Simulation summary

## monoclinic Pd₂Pt₃Sc₄ (C2/m)
r2SCAN meta-GGA results
number of 3d electrons per scandium atom in filled states: 1.8
mean energy of the filled scandium 3d states measured from the Fermi level: -2.74 eV
number of 4d electrons per palladium atom in filled states: 9.3
mean energy of the filled palladium 4d states measured from the Fermi level: -3.52 eV
number of 5d electrons per platinum atom in filled states: 9.0
mean energy of the filled platinum 5d states measured from the Fermi level: -3.56 eV

## monoclinic Au₂BiCa₂Sb (Pm)
r2SCAN+rVV10 results
number of 5s electrons per antimony atom in filled states: 1.8
mean energy of the filled antimony 5s states measured from the Fermi level: -10.05 eV
number of 5p electrons per antimony atom in filled states: 4.2
mean energy of the filled antimony 5p states measured from the Fermi level: -3.30 eV

## orthorhombic AcMoO₃ (Imma)
r2SCAN+U results
number of 2p electrons per oxygen atom in filled states: 4.8
occupied O 2p band centre relative to the VBM: -3.77 eV

## cubic Co₄PtTi (F4̄3m)
r2SCAN meta-GGA results
number of 3d electrons per titanium atom in filled states: 3.0
mean energy of the filled titanium 3d states measured from the Fermi level: -2.28 eV
number of 3d electrons per cobalt atom in filled states: 7.7
mean energy of the filled cobalt 3d states measured from the Fermi level: -3.11 eV
number of 5d electrons per platinum atom in filled states: 9.0
mean energy of the filled platinum 5d states measured from the Fermi level: -3.92 eV

## orthorhombic AuCu₂Zn₃ (Cmmm)
r2SCAN meta-GGA results
number of 3d electrons per copper atom in filled states: 9.8
mean energy of the filled copper 3d states measured from the Fermi level: -3.27 eV
number of 5d electrons per gold atom in filled states: 9.8
mean energy of the filled gold 5d states measured from the Fermi level: -5.51 eV
number of 3d electrons per zinc atom in filled states: 10
mean energy of the filled zinc 3d states measured from the Fermi level: -7.86 eV

## rhombohedral CTe₂V₂ (R3̄m)
r2SCAN+rVV10 results
number of 3d electrons per vanadium atom in filled states: 3.9
mean energy of the filled vanadium 3d states measured from the Fermi level: -2.53 eV
number of 2p electrons per carbon atom in filled states: 3.4
mean energy of the filled carbon 2p states measured from the Fermi level: -4.12 eV
number of 5s electrons per tellurium atom in filled states: 1.8
mean energy of the filled tellurium 5s states measured from the Fermi level: -11.64 eV

## orthorhombic Nd₂PbZn₅ (Cmcm)
r2SCAN meta-GGA results
number of 5d electrons per neodymium atom in filled states: 2.7
mean energy of the filled neodymium 5d states measured from the Fermi level: -1.94 eV
number of 3d electrons per zinc atom in filled states: 10
mean energy of the filled zinc 3d states measured from the Fermi level: -7.36 eV
number of 6s electrons per lead atom in filled states: 1.6
mean energy of the filled lead 6s states measured from the Fermi level: -9.01 eV

## monoclinic CsEuPSe₄ (P2₁/m)
r2SCAN+rVV10 results
number of 4p electrons per selenium atom in filled states: 4.6
occupied Se 4p band centre relative to the VBM: -3.63 eV

## orthorhombic I₅LiPbRb₂ (Cmc2₁)
r2SCAN+rVV10 results
number of 4p electrons per rubidium atom in filled states: 6.0
occupied Rb 4p band centre relative to the VBM: -9.76 eV
number of 6s electrons per lead atom in filled states: 2.0
occupied Pb 6s band centre relative to the VBM: -6.79 eV
number of 6p electrons per lead atom in filled states: 1.6
number of 5p electrons per iodine atom in filled states: 5.5

## tetragonal Ge₃La₂Pd₄Sb (P4̄m2)
r2SCAN meta-GGA results
number of 5d electrons per lanthanum atom in filled states: 2.1
mean energy of the filled lanthanum 5d states measured from the Fermi level: -2.47 eV
number of 4f electrons per lanthanum atom in filled states: 0.2
mean energy of the filled lanthanum 4f states measured from the Fermi level: -1.95 eV
number of 4d electrons per palladium atom in filled states: 9.2
mean energy of the filled palladium 4d states measured from the Fermi level: -3.55 eV

## monoclinic Cu₇FeLa₆O₂₀Sr₂ (Pm)
r2SCAN+U results
number of 5d electrons per lanthanum atom in filled states: 1.2
occupied La 5d band centre relative to the VBM: -3.37 eV
number of 4f electrons per lanthanum atom in filled states: 0.2
occupied La 4f band centre relative to the VBM: -2.32 eV
number of 3d electrons per copper atom in filled states: 9.2
occupied Cu 3d band centre relative to the VBM: -4.10 eV

## orthorhombic InRh₅Sc₂ (Pbam)
r2SCAN meta-GGA results
number of 3d electrons per scandium atom in filled states: 1.8
mean energy of the filled scandium 3d states measured from the Fermi level: -2.35 eV
number of 4d electrons per rhodium atom in filled states: 8.3
mean energy of the filled rhodium 4d states measured from the Fermi level: -2.29 eV
number of 5s electrons per indium atom in filled states: 1.1
mean energy of the filled indium 5s states measured from the Fermi level: -6.44 eV

## rhombohedral AmO₁₂Rb₂Te₃ (R3̄m)
r2SCAN meta-GGA results
number of 5s electrons per tellurium atom in filled states: 0.7
occupied Te 5s band centre relative to the VBM: -10.54 eV
number of 5p electrons per tellurium atom in filled states: 1.2
occupied Te 5p band centre relative to the VBM: -6.53 eV
number of 2p electrons per oxygen atom in filled states: 5.0
occupied O 2p band centre relative to the VBM: -3.20 eV

## orthorhombic Ac₅Am (Cmmm)
r2SCAN meta-GGA results
number of 6d electrons per actinium atom in filled states: 2.2
mean energy of the filled actinium 6d states measured from the Fermi level: -1.08 eV
number of 5f electrons per actinium atom in filled states: 0.2
mean energy of the filled actinium 5f states measured from the Fermi level: -0.80 eV
number of 6d electrons per americium atom in filled states: 1.8
mean energy of the filled americium 6d states measured from the Fermi level: -1.12 eV

## Sr2MgBiP (Cmc21)
r2SCAN+rVV10 results
number of 6s electrons per bismuth atom in filled states: 1.8
occupied Bi 6s band centre relative to the VBM: -10.14 eV
number of 6p electrons per bismuth atom in filled states: 4.9
occupied Bi 6p band centre relative to the VBM: -1.47 eV
number of 3p electrons per phosphorus atom in filled states: 4.9
occupied P 3p band centre relative to the VBM: -1.74 eV

## LaCu3Si2 (C2/m)
r2SCAN meta-GGA results
number of 5d electrons per lanthanum atom in filled states: 2.4
mean energy of the filled lanthanum 5d states measured from the Fermi level: -2.49 eV
number of 4f electrons per lanthanum atom in filled states: 0.2
mean energy of the filled lanthanum 4f states measured from the Fermi level: -1.82 eV
number of 3d electrons per copper atom in filled states: 9.7
mean energy of the filled copper 3d states measured from the Fermi level: -3.41 eV

## tetragonal Fe₂O₃Pr₂Se₂ (I4/mmm)
r2SCAN meta-GGA results
number of 5d electrons per praseodymium atom in filled states: 1.3
occupied Pr 5d band centre relative to the VBM: -4.02 eV
number of 3d electrons per iron atom in filled states: 6.3
occupied Fe 3d band centre relative to the VBM: -3.11 eV
number of 2p electrons per oxygen atom in filled states: 4.9
occupied O 2p band centre relative to the VBM: -4.05 eV

## monoclinic Al₄Au₂Zr₃ (C2/m)
r2SCAN meta-GGA results
number of 4d electrons per zirconium atom in filled states: 3.2
mean energy of the filled zirconium 4d states measured from the Fermi level: -2.04 eV
number of 5d electrons per gold atom in filled states: 9.5
mean energy of the filled gold 5d states measured from the Fermi level: -5.57 eV
number of 3p electrons per aluminum atom in filled states: 2.4
mean energy of the filled aluminum 3p states measured from the Fermi level: -3.10 eV

## monoclinic O₁₀RaSc₂Si₃ (P2₁/m)
r2SCAN meta-GGA results
number of 3d electrons per scandium atom in filled states: 1.1
occupied Sc 3d band centre relative to the VBM: -2.72 eV
number of 3p electrons per silicon atom in filled states: 0.9
occupied Si 3p band centre relative to the VBM: -4.12 eV
number of 2p electrons per oxygen atom in filled states: 5.1
occupied O 2p band centre relative to the VBM: -2.38 eV

## orthorhombic AuCo₂Sc₆ (Immm)
r2SCAN meta-GGA results
number of 3d electrons per scandium atom in filled states: 1.9
mean energy of the filled scandium 3d states measured from the Fermi level: -1.43 eV
number of 3d electrons per cobalt atom in filled states: 8.0
mean energy of the filled cobalt 3d states measured from the Fermi level: -1.85 eV
number of 5d electrons per gold atom in filled states: 9.5
mean energy of the filled gold 5d states measured from the Fermi level: -5.16 eV

## orthorhombic Ce₂LaPd₄Si₄ (Immm)
r2SCAN meta-GGA results
number of 4f electrons per cerium atom in filled states: 1.1
mean energy of the filled cerium 4f states measured from the Fermi level: -0.37 eV
number of 4d electrons per palladium atom in filled states: 9.2
mean energy of the filled palladium 4d states measured from the Fermi level: -3.76 eV
number of 3p electrons per silicon atom in filled states: 2.9
mean energy of the filled silicon 3p states measured from the Fermi level: -2.83 eV

## monoclinic CrF₆Sr (C2/m)
r2SCAN+U results
number of 3d electrons per chromium atom in filled states: 3.6
occupied Cr 3d band centre relative to the VBM: -3.46 eV
number of 2p electrons per fluorine atom in filled states: 5.6
occupied F 2p band centre relative to the VBM: -3.19 eV

## monoclinic PdPt₅Y₄ (C2/m)
r2SCAN meta-GGA results
number of 4d electrons per yttrium atom in filled states: 1.9
mean energy of the filled yttrium 4d states measured from the Fermi level: -2.91 eV
number of 4d electrons per palladium atom in filled states: 9.3
mean energy of the filled palladium 4d states measured from the Fermi level: -2.90 eV
number of 5d electrons per platinum atom in filled states: 9.0
mean energy of the filled platinum 5d states measured from the Fermi level: -3.31 eV

## triclinic LaN₃V (P1)
r2SCAN meta-GGA results
number of 2p electrons per nitrogen atom in filled states: 3.8
occupied N 2p band centre relative to the VBM: -3.24 eV

## monoclinic (VO)₂(SeO₃)₂·5H₂O (C2/c)
r2SCAN+U+rVV10 results
number of 2p electrons per oxygen atom in filled states: 4.9
occupied O 2p band centre relative to the VBM: -4.19 eV

## tetragonal HfMn₃Pd₁₂ (P4/mmm)
r2SCAN meta-GGA results
number of 5d electrons per hafnium atom in filled states: 2.7
mean energy of the filled hafnium 5d states measured from the Fermi level: -3.20 eV
number of 3d electrons per manganese atom in filled states: 5.4
mean energy of the filled manganese 3d states measured from the Fermi level: -2.91 eV
number of 4d electrons per palladium atom in filled states: 9.3
mean energy of the filled palladium 4d states measured from the Fermi level: -2.75 eV

## Mg5Rh6Al (Immm)
r2SCAN meta-GGA results
number of 4d electrons per rhodium atom in filled states: 8.8
mean energy of the filled rhodium 4d states measured from the Fermi level: -1.89 eV
number of 3p electrons per aluminum atom in filled states: 2.3
mean energy of the filled aluminum 3p states measured from the Fermi level: -3.33 eV

## Zn2Cr3O8 (P-1)
r2SCAN+U results
number of 3d electrons per zinc atom in filled states: 9.9
occupied Zn 3d band centre relative to the VBM: -5.22 eV
number of 3d electrons per chromium atom in filled states: 3.9
occupied Cr 3d band centre relative to the VBM: -3.23 eV
number of 2p electrons per oxygen atom in filled states: 5.0
occupied O 2p band centre relative to the VBM: -3.58 eV

## tetragonal Ge₃La₂SnZn₄ (P4̄m2)
r2SCAN meta-GGA results
number of 5s electrons per tin atom in filled states: 1.5
mean energy of the filled tin 5s states measured from the Fermi level: -8.00 eV
number of 5p electrons per tin atom in filled states: 3.1
mean energy of the filled tin 5p states measured from the Fermi level: -3.65 eV
number of 4s electrons per germanium atom in filled states: 1.6
mean energy of the filled germanium 4s states measured from the Fermi level: -9.13 eV

## monoclinic As₂BaO₈Sc (C2/m)
r2SCAN meta-GGA results
number of 4p electrons per arsenic atom in filled states: 1.1
mean energy of the filled arsenic 4p states measured from the Fermi level: -4.20 eV
number of 2p electrons per oxygen atom in filled states: 5.0
mean energy of the filled oxygen 2p states measured from the Fermi level: -1.94 eV

## monoclinic La₅O₁₂Ti₂ (C2/m)
r2SCAN meta-GGA results
number of 5d electrons per lanthanum atom in filled states: 1.1
mean energy of the filled lanthanum 5d states measured from the Fermi level: -1.89 eV
number of 4f electrons per lanthanum atom in filled states: 0.2
mean energy of the filled lanthanum 4f states measured from the Fermi level: -0.95 eV
number of 3d electrons per titanium atom in filled states: 1.9
mean energy of the filled titanium 3d states measured from the Fermi level: -2.77 eV

## triclinic C₂₀H₁₁Cl₂F₃N₄ (P1̄)
r2SCAN+rVV10 results
number of 2p electrons per carbon atom in filled states: 2.6
occupied C 2p band centre relative to the VBM: -5.35 eV
number of 1s electrons per hydrogen atom in filled states: 0.7
occupied H 1s band centre relative to the VBM: -6.21 eV
number of 2p electrons per nitrogen atom in filled states: 3.2
occupied N 2p band centre relative to the VBM: -4.31 eV